DFT results

trigonal Li₇Co₂O₇ (P-31m, trigonal) by r²SCAN (remark: the magnetic order is undecided) -> total magnetic moment 1.00 μB/formula unit
tetragonal La₁₆Pd₃₁B₃₂C₁₆Sb (I-42m, tetragonal) by r²SCAN -> total spin moment per formula unit 0.00 μB
cubic CuZnAs (F-43m, cubic) by GGA-PBE -> total magnetic moment per formula unit 0.00 μB
tetragonal MnAu₂ (I4/mmm, tetragonal) by GGA-PBE -> total magnetic moment 3.97 μB/formula unit
tetragonal CsTi₆Ru₈Os₈Al₈As₂ (P4/mmm, tetragonal) by r²SCAN -> net moment 0.00 μB/formula unit
tetragonal Ca₂LaH₇ (I4/mmm, tetragonal) by r2SCANh -> magnetic moment per formula unit 0.00 μB
rhombohedral Mg₂Ti₃Pt₂₃ (R-3m, rhombohedral) by r²SCAN -> total magnetic moment 0.00 μB/formula unit
tetragonal La₅Sc₄Ge₄ (I4/m, tetragonal) by r²SCAN -> total magnetic moment 5.85 μB/formula unit
ZnGaAlS4 (I-4) by r²SCAN -> magnetic moment per formula unit 0.00 μB
rhombohedral Rb₄Ga₄SiBr₁₂ (R3, rhombohedral) by r2SCAN+rVV10 -> net magnetic moment 0.00 μB per formula unit
rhombohedral KBa₃Bi₃SnO₁₂ (R-3m, rhombohedral) by r2SCAN+rVV10 -> total magnetic moment 0.00 μB per formula unit
orthorhombic Pd₂PtCo₅ (Cmmm, orthorhombic) by GGA-PBEsol (remark: another spin order may be lower) -> magnetic moment 9.88 μB/formula unit